Calculated properties

monoclinic AgPt3O (P2/m); r²SCAN (remark: the magnetic order is undecided); magnitude of the spin polarization at the Fermi level: 9 %
brownmillerite-type AlCoCa2O5; r2SCAN+U; magnitude of the spin polarization at the Fermi level: 97 %